{"compound": "rhombohedral Li2BaCd2Ge2", "space_group": "R-3m, #166", "method": "r²SCAN with spin–orbit coupling", "remark": "The undoped crystal's own electrons and holes change the coefficient by 10 μV/K or more up to 10²¹ per cm³ at 300 K, up to 10²¹ at 600 K and up to 10²¹ at 900 K, and the second set's often at heavier doping and lower temperature too. Those values, of which some even have their sign reversed, hang on the overlap, and on giving electrons and holes the same relaxation time. r2SCAN can close a real gap. HSE06 gives these bands no gap", "undoped Seebeck coefficient at 300 K in the density-of-states scattering model [μV/K]": -22, "undoped Seebeck coefficient at 600 K in the density-of-states scattering model [μV/K]": -24, "undoped Seebeck coefficient at 900 K in the density-of-states scattering model [μV/K]": -21}
{"compound": "Zr5Fe3", "space_group": "P4/mmm", "method": "DFT (r2SCAN)", "bare plasma frequency ωpl [eV]": 3.55, "root-mean-square Fermi velocity [×10⁵ m/s]": 2.97, "ρ·λ [×10⁻¹⁶ Ω m²]": 13.8, "min. plasma freq. [eV]": 2.97, "highest plasma frequency ωp in any direction [eV]": 3.81, "ρλ product along the best axis [×10⁻¹⁶ Ω m²]": 11.9}
{"compound": "orthorhombic HgZn2S3", "space_group": "Fdd2, #43", "system": "conduction electrons", "method": "HSE06 with spin–orbit coupling", "Seebeck coefficient at 300 K and a carrier concentration of 1e+18 cm⁻³ [μV/K]": -271, "Seebeck coefficient at 300 K and a carrier concentration of 1e+19 cm⁻³ [μV/K]": -105, "Seebeck coefficient at 300 K and a carrier concentration of 1e+20 cm⁻³ [μV/K]": -28}
{"compound": "Ca2HfS4", "space_group": "I4/mmm", "method": "DFT (PBEsol)", "lowest zone-centre optic mode frequency (negative when imaginary) [cm^-1]": -114.5, "energy at which optical absorption first reaches 10 per micrometre [eV]": 1.945, "reflectance (589 nm) [%]": 31.27, "real refractive index (589 nm)": 3.442, "optical constant k at λ = 589 nm": 0.550, "real refractive index (193 nm)": 2.016}
{"compound": "rhombohedral GST-124", "space_group": "R3m, #160", "method": "r²SCAN+rVV10", "root-mean-square displacement of Ge along one axis at 298 K [Å]": 0.125, "root-mean-square displacement of Sb along one axis at 298 K [Å]": 0.128, "root-mean-square displacement of Te along one axis at 298 K [Å]": 0.112}
{"compound": "orthorhombic SnPb3C2Ge2", "space_group": "Pmm2, #25", "method": "DFT (r2SCAN)", "heat of formation [eV atom⁻¹]": 0.88}
{"compound": "orthorhombic Ba2MnS3F2", "space_group": "Pnma, #62", "method": "DFT (r2SCAN)", "hydrostatic pressure coefficient of the energy gap [meV/GPa]": 9.9, "calculated ∂Eg/∂(ln V) [eV]": -0.42, "calculated direct band gap deformation potential ∂Eg,dir/∂ln V [eV]": -0.99, "slope of ln(magnetic moment) vs. ln(volume)": 0.25, "hydrostatic bulk modulus [GPa]": 41.9}
{"compound": "monoclinic MgHfMn2", "space_group": "Cm, #8", "method": "DFT (r2SCAN)", "site magnetic moment (max.) [μB]": 3.95, "spontaneous magnetization [T]": 0.00, "abs(P(EF)) [%]": 0.00}
{"compound": "Sr3LaBi3", "space_group": "P213", "system": "temperature: 600, carriers: electrons, doping: 19", "method": "strained cells' stresses (r²SCAN+rVV10)", "longitudinal modulus M passed to AMSET [GPa]": 69}
{"compound": "cubic Laves phase LaIr2", "method": "r²SCAN+rVV10, corrected for spin-orbit coupling", "heat of formation [eV atom⁻¹]": -0.76}
{"compound": "LaMoN3", "space_group": "R3c", "method": "DFT (r2SCAN)", "remark": "signs depend on the cell's orientation", "second-harmonic generation coefficient d33 [pm/V]": 98.2, "second-harmonic generation coefficient d31 [pm/V]": 48.3, "second-harmonic generation coefficient d22 [pm/V]": -1.06}
{"compound": "Pb4ZnSeTe4", "space_group": "R3m", "method": "PET-MAD-S 1.6 (machine-learned potential)", "heat of formation [eV atom⁻¹]": -0.47}